Computed values

r2SCAN+rVV10 predicts that Rb3TlPa2Se6 [C2/m] has an n-type DOS effective mass of 8.7 m_0, an effective density of states for electrons at room temperature of 6.5e+20 cm⁻³, an E(next same-spin CB) − E(lowest CB) of 0.06 eV, a mdh* of 18 m_0, an effective density of states for holes at room temperature of 2e+21 cm⁻³ and an energy offset ΔE to the next same-spin valence band of 0.05 eV.
r2SCAN+rVV10 predicts that CdSrRb2Br6 [P21/c] has an n-type DOS effective mass of 0.45 m_0, an effective density of states for electrons at room temperature of 7.6e+18 cm⁻³, an energy difference between the first and second conduction bands of 0.26 eV, a mh* of 8.4 m_0, a mdh* of 12 m_0 and an effective density of states for holes at room temperature of 1.1e+21 cm⁻³.
r2SCAN+rVV10 predicts that TlLi2CsCl6 [Cm] has an n-type DOS effective mass of 0.70 m_0, an effective density of states for electrons at room temperature of 1.5e+19 cm⁻³, an energy difference between the first and second conduction bands of 3.77 eV, a mh* of 3.0 m_0, a mdh* of 3.5 m_0 and an effective density of states for holes at room temperature of 1.6e+20 cm⁻³.
r2SCAN gives TlNaK2O3 [P21/c] an n-type DOS effective mass of 0.44 m_0, an effective density of states for electrons at room temperature of 7.4e+18 cm⁻³, an energy difference between the first and second conduction bands of 0.91 eV, a mh* of 7.6 m_0, a mdh* of 6.3 m_0 and an effective density of states for holes at room temperature of 4e+20 cm⁻³.
r2SCAN gives CsTaMoO6 [Imma] an n-type DOS effective mass of 3.3 m_0, an effective density of states for electrons at room temperature of 1.5e+20 cm⁻³, an energy difference between the first and second conduction bands of 0.03 eV, a mh* of 2.3 m_0, a mdh* of 6.4 m_0 and an effective density of states for holes at room temperature of 4e+20 cm⁻³.
r2SCAN+rVV10 gives C2H6ClCuN7 [P21/c] an n-type DOS effective mass of 12 m_0, an effective density of states for electrons at room temperature of 1.1e+21 cm⁻³, an E(next same-spin CB) − E(lowest CB) of 0.00 eV, a mh* of 23 m_0, a mdh* of 8.5 m_0 and an effective density of states for holes at room temperature of 6.2e+20 cm⁻³.
r2SCAN+rVV10 predicts that OsTl3Br7 [P1] has an n-type DOS effective mass of 3.7 m_0, an effective density of states for electrons at room temperature of 1.8e+20 cm⁻³, an E(next same-spin CB) − E(lowest CB) of 0.07 eV, a mh* of 5.1 m_0, a mdh* of 6.5 m_0 and an effective density of states for holes at room temperature of 4.2e+20 cm⁻³.
r2SCAN predicts that zircon-type tantalum borate has an n-type DOS effective mass of 11 m_0, an effective density of states for electrons at room temperature of 9.7e+20 cm⁻³, an energy difference between the first and second conduction bands of 0.37 eV, a mh* of 2.0 m_0, a mdh* of 3.3 m_0 and an effective density of states for holes at room temperature of 1.5e+20 cm⁻³.
r2SCAN predicts that WMnZn2N4 [I-42m] has an n-type DOS effective mass of 0.76 m_0, an effective density of states for electrons at room temperature of 1.7e+19 cm⁻³, an E(next same-spin CB) − E(lowest CB) of 0.38 eV, a mh* of 1.0 m_0, a mdh* of 1.5 m_0 and an effective density of states for holes at room temperature of 4.6e+19 cm⁻³.
r2SCAN+U gives Al4Fe2Zn3O12 [C2/m] an n-type DOS effective mass of 8.7 m_0, an effective density of states for electrons at room temperature of 6.4e+20 cm⁻³, an E(next same-spin CB) − E(lowest CB) of 0.11 eV, a mh* of 9.6 m_0, a mdh* of 9.1 m_0 and an effective density of states for holes at room temperature of 6.9e+20 cm⁻³.
r2SCAN+rVV10 predicts that Sm2NdTl3S6 [C2/m] has an n-type DOS effective mass of 3.2 m_0, an effective density of states for electrons at room temperature of 1.4e+20 cm⁻³, an energy difference between the first and second conduction bands of 0.23 eV, a mh* of 0.36 m_0, a mdh* of 0.38 m_0 and an effective density of states for holes at room temperature of 5.8e+18 cm⁻³.
r2SCAN+rVV10 gives HoPm3Tl4S8 [R-3m] an n-type DOS effective mass of 1.3 m_0, an effective density of states for electrons at room temperature of 3.8e+19 cm⁻³, an energy difference between the first and second conduction bands of 0.09 eV, a mh* of 0.36 m_0, a mdh* of 0.38 m_0 and an effective density of states for holes at room temperature of 5.9e+18 cm⁻³.
r2SCAN+rVV10 gives C34H22N4O8 [P-1] an n-type DOS effective mass of 11 m_0, an effective density of states for electrons at room temperature of 9.1e+20 cm⁻³, an energy difference between the first and second conduction bands of 0.05 eV, a mh* of 17 m_0, a mdh* of 9.2 m_0 and an effective density of states for holes at room temperature of 7e+20 cm⁻³.
r2SCAN+rVV10 predicts that KCdCl3 [Pnma] has an n-type DOS effective mass of 0.44 m_0, an effective density of states for electrons at room temperature of 7.2e+18 cm⁻³, an energy difference between the first and second conduction bands of 0.51 eV, a mh* of 2.9 m_0, a mdh* of 7.8 m_0 and an effective density of states for holes at room temperature of 5.5e+20 cm⁻³.
r2SCAN+rVV10 gives NaRbCs4Sb2 [P-6m2] an n-type DOS effective mass of 0.19 m_0, an effective density of states for electrons at room temperature of 2.1e+18 cm⁻³, an energy difference between the first and second conduction bands of 1.50 eV, a mh* of 3.3 m_0, a mdh* of 5.5 m_0 and an effective density of states for holes at room temperature of 3.3e+20 cm⁻³.
r2SCAN+rVV10 predicts that C9H8OS [P212121] has an n-type DOS effective mass of 5.3 m_0, an effective density of states for electrons at room temperature of 3e+20 cm⁻³, an energy difference between the first and second conduction bands of 0.00 eV, a mh* of 6.2 m_0, a mdh* of 9.7 m_0 and an effective density of states for holes at room temperature of 7.6e+20 cm⁻³.
r2SCAN gives BaPt(BO3)2 [R-3] an n-type DOS effective mass of 4.7 m_0, an effective density of states for electrons at room temperature of 2.6e+20 cm⁻³, an energy difference between the first and second conduction bands of 0.53 eV, a mh* of 2.5 m_0, a mdh* of 6.9 m_0 and an effective density of states for holes at room temperature of 4.5e+20 cm⁻³.
r2SCAN+U gives Ni5La9O19 [Fmm2] an n-type DOS effective mass of 3.4 m_0, an effective density of states for electrons at room temperature of 1.6e+20 cm⁻³, an E(next same-spin CB) − E(lowest CB) of 1.38 eV, a mh* of 2.0 m_0, a mdh* of 3.8 m_0 and an effective density of states for holes at room temperature of 1.8e+20 cm⁻³.
r2SCAN predicts that barium indate [C2/c] has an n-type DOS effective mass of 0.27 m_0, an effective density of states for electrons at room temperature of 3.5e+18 cm⁻³, an energy difference between the first and second conduction bands of 1.62 eV, a mh* of 0.98 m_0, a mdh* of 1.1 m_0 and an effective density of states for holes at room temperature of 2.9e+19 cm⁻³.
r2SCAN+rVV10 gives SnCs2SeS2 [C2/m] an n-type DOS effective mass of 0.50 m_0, an effective density of states for electrons at room temperature of 8.9e+18 cm⁻³, an energy difference between the first and second conduction bands of 0.23 eV, a mh* of 1.9 m_0, a mdh* of 2.8 m_0 and an effective density of states for holes at room temperature of 1.1e+20 cm⁻³.
r2SCAN predicts that RhMgLiH6 [P-43m] has an n-type DOS effective mass of 1.2 m_0, an effective density of states for electrons at room temperature of 3.4e+19 cm⁻³, an energy difference between the first and second conduction bands of 0.00 eV, a mh* of 0.79 m_0, a mdh* of 4.9 m_0 and an effective density of states for holes at room temperature of 2.7e+20 cm⁻³.
r2SCAN+rVV10 gives GdNa2KBr6 [R3] an n-type DOS effective mass of 31 m_0, an effective density of states for electrons at room temperature of 4.2e+21 cm⁻³, an E(next same-spin CB) − E(lowest CB) of 0.04 eV, an energy of the opposite-spin conduction band minimum above the CBM of 1.17 eV, a mh* of 4.3 m_0 and a mdh* of 2.8 m_0.
r2SCAN+rVV10 gives K2MgZn2Se4 [C2/m] an n-type DOS effective mass of 0.23 m_0, an effective density of states for electrons at room temperature of 2.8e+18 cm⁻³, an energy difference between the first and second conduction bands of 0.61 eV, a mh* of 1.1 m_0, a mdh* of 4.0 m_0 and an effective density of states for holes at room temperature of 2e+20 cm⁻³.
r2SCAN predicts that Sc3NTe3 [P21/c] has an n-type DOS effective mass of 1.9 m_0, an effective density of states for electrons at room temperature of 6.5e+19 cm⁻³, an energy difference between the first and second conduction bands of 0.00 eV, a mh* of 0.40 m_0, a mdh* of 0.46 m_0 and an effective density of states for holes at room temperature of 7.8e+18 cm⁻³.
r2SCAN gives NpK3O2F5 [I41/a] an n-type DOS effective mass of 33 m_0, an effective density of states for electrons at room temperature of 4.8e+21 cm⁻³, an E(next same-spin CB) − E(lowest CB) of 0.00 eV, an energy of the opposite-spin conduction band minimum above the CBM of 0.18 eV, a mdh* of 34 m_0 and an effective density of states for holes at room temperature of 5e+21 cm⁻³.
r2SCAN gives CuBiNa2F8 [P-1] an n-type DOS effective mass of 9.9 m_0, an effective density of states for electrons at room temperature of 7.9e+20 cm⁻³, an energy difference between the first and second conduction bands of 3.75 eV, a mh* of 2.9 m_0, a mdh* of 4.6 m_0 and an effective density of states for holes at room temperature of 2.4e+20 cm⁻³.
r2SCAN gives Cd2Na2TeO6 [C2/m] an n-type DOS effective mass of 0.36 m_0, an effective density of states for electrons at room temperature of 5.5e+18 cm⁻³, an energy difference between the first and second conduction bands of 3.54 eV, a mh* of 8.4 m_0, a mdh* of 12 m_0 and an effective density of states for holes at room temperature of 1e+21 cm⁻³.
r2SCAN predicts that CaMoN3 [C2/m] has an n-type DOS effective mass of 5.9 m_0, an effective density of states for electrons at room temperature of 3.6e+20 cm⁻³, an energy difference between the first and second conduction bands of 0.63 eV, a mh* of 2.6 m_0, a mdh* of 12 m_0 and an effective density of states for holes at room temperature of 9.9e+20 cm⁻³.
r2SCAN+rVV10 gives MgSiSe3 [P21/c] an n-type DOS effective mass of 1.7 m_0, an effective density of states for electrons at room temperature of 5.4e+19 cm⁻³, an energy difference between the first and second conduction bands of 0.32 eV, a mh* of 1.6 m_0, a mdh* of 1.9 m_0 and an effective density of states for holes at room temperature of 6.3e+19 cm⁻³.
r2SCAN+U predicts that CoTl3Rb3F8 [R-3m] has an n-type DOS effective mass of 3.5 m_0, an effective density of states for electrons at room temperature of 1.6e+20 cm⁻³, an E(next same-spin CB) − E(lowest CB) of 0.48 eV, an energy of the opposite-spin conduction band minimum above the CBM of 0.04 eV, a mh* of 16 m_0 and a mdh* of 11 m_0.
r2SCAN+U gives In3CrO6 [R-3] an n-type DOS effective mass of 0.25 m_0, an effective density of states for electrons at room temperature of 3.1e+18 cm⁻³, an E(next same-spin CB) − E(lowest CB) of 1.85 eV, an energy of the opposite-spin conduction band minimum above the CBM of 0.01 eV, a mh* of 14 m_0 and a mdh* of 15 m_0.
r2SCAN+rVV10 gives C15H16Cl4S2Sn [C2/c] an n-type DOS effective mass of 1.4 m_0, an effective density of states for electrons at room temperature of 4.2e+19 cm⁻³, an energy difference between the first and second conduction bands of 0.07 eV, a mh* of 1.4 m_0, a mdh* of 2.5 m_0 and an effective density of states for holes at room temperature of 9.9e+19 cm⁻³.